compound, symmetry, system, functional, remark, result
TaFeSr₂O₆, "P2₁/c, monoclinic", 300 K, r²SCAN+U, -, median free path (heat carriers) 4.0 nm; median speed (heat carriers) 2.5 km/s; median lifetime (heat carriers) 2.2 ps
Nb₁₀Ge₇, "P-31m, trigonal", -, DFT (r2SCAN), -, volume 17 Å³ per atom
BeHgTe₂, "P-4m2, tetragonal", -, r²SCAN+rVV10 and r²SCAN, -, largest longitudinal e 0.17 C/m²; size of hydrostatic d 0.0 pC/N; largest longitudinal g 22.1 mV m/N; largest thickness coupling k2 0.2 %; largest clamped film e31f 0.18 C/m²; largest harvesting figure 0.24 GPa
In₂SrP₂, "P6₃/mmc, hexagonal", C incorporated on the P sublattice, r²SCAN+rVV10 with HSE06 band edges, -, transition level above valence band (0/-1) 0.01 eV; transition level below conduction band (0/-1) 1.01 eV
Ag₄Pt₂Pd, "R-3m, rhombohedral", -, DFT (r2SCAN), -, "electrons per atom (filled shells, Pd 4d) 9.4; band centre from the Fermi level (filled shells, Pd 4d) -2.28 eV; electrons per atom (filled shells, Pt 5d) 9.1; band centre from the Fermi level (filled shells, Pt 5d) -2.67 eV; electrons per atom (filled shells, Ag 4d) 9.9; band centre from the Fermi level (filled shells, Ag 4d) -4.59 eV"
Zn₂LiRu, "Fm-3m, cubic", -, hybrid DFT (HSE06), doubtful, mean Fermi velocity 6.281 10⁵ m/s
GdFrGeS₄, "P2₁2₁2₁, orthorhombic", -, r²SCAN+rVV10, -, energy above hull 0.0 meV/atom; density 4.93 g/cm³; formation energy with spin-orbit coupling -1.478 eV/atom
elpasolite PuNaCs₂Cl₆, -, -, r²SCAN+U, -, other spins edge below the valence band top 1.86 eV; other spins edge above the conduction band bottom 1.68 eV
K3LuSb2, Ibam, at 300 K, r²SCAN+rVV10, -, lattice thermal conductivity 0.77 W/(m K); isotopically pure lattice thermal conductivity 0.77 W/(m K); lattice thermal conductivity in 100 nm grains 0.62 W/(m K); lattice thermal diffusivity 0.77 mm²/s; isochoric heat capacity 1.00 MJ/(m³ K); heat capacity weighted anharmonic linewidth percent of frequency 3.9
GaAg₂Sr₂, "C2/c, monoclinic", "(100)-oriented surface, 10.0 Å slab", optB88-vdW, -, density of states within about 0.2 eV of the Fermi level 0.650 states/eV per atom
sapphire (alumina), -, C incorporated on the Al sublattice neighboring Hf incorporated on the Al sublattice, hybrid DFT (HSE06), C_Al–Hf_Al(0) has rearranged away from the named sites, net spin moment (charge 0) 0 μB
zinc-blende Si₀.₅Ge₀.₅, -, "Ga incorporated on the Si sublattice neighboring P incorporated on the Si sublattice, alloy with ordered site occupancy", hybrid DFT (HSE06), Ga_Si–P_Si(0) can rearrange into a lower defect, net spin moment (charge 0) 0 μB
CuLaSi, "P6₃/mmc, hexagonal", -, DFT (r2SCAN), -, electron phonon coupling lambda 0.23; three lowest branches share of lambda 26 %; superconducting temperature 0.00 K; superconducting temperature anisotropic 0.00 K; Sommerfeld coefficient with phonon enhancement 2.5 mJ/(K² mol of formula units); states of both spins at Fermi level 0.28 per eV per atom
PtBe5, F-43m, -, hybrid DFT (HSE06), -, calculated least direct gap 1.07 eV; calculated band gap with spin-orbit coupling 0.32 eV; calculated least direct gap with spin-orbit coupling 0.97 eV
SrH₂CdO₂Cl₂, "P3m1, trigonal", -, GW (G0W0@HSE06), -, calculated smallest direct gap 5.993 eV
Cd₂ZnC₃N₆, "C2/m, monoclinic", -1% (010) biaxial strain, r²SCAN+D3(BJ)-ATM, -, lowest optical phonon at the zone centre (negative if imaginary) 85.47 cm⁻¹; mean electronic relative permittivity 4.282; long-wavelength refractive index (mean over directions) 2.069
In₃Ga₂As₂Bi₃, "R3m, rhombohedral", -, SevenNet-0 (machine-learned potential), -, lowest optical phonon at the zone centre (negative if imaginary) 19.94 cm⁻¹
Li5SbS4Cl2, Amm2, -, DFT (r2SCAN), -, field gradient Vzz (Sb) -0.67 ×10²¹ V/m²; field gradient's asymmetry (Sb) 0.94; quadrupole coupling size (Sb) 8.80 MHz; highest NQR line (Sb) 2.35 MHz; field gradient Vzz (Cl) 1.38 ×10²¹ V/m²; field gradient's asymmetry (Cl) 0.72
Ti₃MnN₄, "Pm-3m, cubic", -, DFT (PBEsol), -, calculated band gap 0.0 eV
Ti4Co3Zn, Pmmm, -, DFT (r2SCAN), -, plasma frequency 2.85 eV; rms Fermi velocity 2.63 ×10⁵ m/s; resistivity times mean free path 17.8 ×10⁻¹⁶ Ω m²; lowest plasma frequency 2.52 eV; highest plasma frequency 3.29 eV; resistivity times mean free path along best axis 13.3 ×10⁻¹⁶ Ω m²
calcium tungstate (CaWO₄), "I4₁/a, tetragonal", "vacant O site, at the allowed chemical potentials that minimize its formation energy", r²SCAN with HSE06 band edges, further charges may be stable, formation energy with Fermi level at valence band top (charge +2) -3.84 eV; formation energy with Fermi level at valence band top (charge +1) -1.43 eV; formation energy with Fermi level at valence band top (charge 0) 2.20 eV
Na2ZnGe2Se6, I4/mcm, at 300 K, r²SCAN+rVV10, -, median speed (heat carriers along the worst direction) 1.3 km/s; median lifetime (heat carriers along the worst direction) 11 ps
La2Rh3PdP4, P-4m2, -, DFT (r2SCAN), -, resistivity times mean free path along worst axis 47.7 ×10⁻¹⁶ Ω m²; spin polarisation of current 7 %
sinoite (disilicon dinitride oxide), -, vacant N site, DFT (r2SCAN), v_N(0) can rearrange into a lower defect; v_N can rearrange into a lower defect, transition level above valence band (+1/0) 2.32 eV; transition level above valence band (0/-1) 3.03 eV
SnRbP₂S₇, "C2, monoclinic", -, r²SCAN+rVV10, -, "electrons per atom (filled shells, Rb 4p) 6.0; band centre from the valence band top (filled shells, Rb 4p) -11.34 eV; electrons per atom (filled shells, Sn 5s) 1.6; band centre from the valence band top (filled shells, Sn 5s) -6.56 eV; electrons per atom (filled shells, Sn 5p) 1.7; electrons per atom (filled shells, P 3p) 2.8"
C₂H₆Ag₂N₁₂, "C2/c, monoclinic", -, r²SCAN with spin–orbit coupling, "The undoped crystal's own electrons and holes change the coefficient by 10 μV/K or more up to 10¹⁸ per cm³ at 600 K and up to 10¹⁹ at 900 K, and the second set's often at heavier doping and lower temperature too. Those values hang on the gap, and on giving electrons and holes the same relaxation time. r2SCAN usually makes a gap too narrow. HSE06 gives these bands a gap of 1.70 eV", undoped carriers of each sign (600 K) 3.3e+17 per cm³; undoped carriers of each sign (900 K) 7e+18 per cm³
Pt₉Ca₃SiB₂, "P-3m1, trigonal", -, DFT (r2SCAN), -, calculated band gap 0.0 eV
AlCdSbS, "R3m, rhombohedral", (11-20)-oriented surface, the study of adsorption in HSE06 (starting from r²SCAN's structures), -, adsorption energy of H by HSE06 0.52 eV
Cu₂La₆C, "P2₁/c, monoclinic", -, DFT (r2SCAN), -, nearest neighbours (La–C) 2.58 Å; nearest neighbours (La–Cu) 2.96 Å
Ga₂In₃Sb₄As, "I-4m2, tetragonal", -, PET-OMat-S (machine-learned potential), without LO-TO splitting, highest zone-center phonon 203 cm⁻¹
Cu₃PtSr₄, "Pmm2, orthorhombic", -, DFT (r2SCAN), -, formation energy -0.3 eV per atom
AlV₁₁, "Immm, orthorhombic", -, DFT (r2SCAN), -, volume 14 Å³ per atom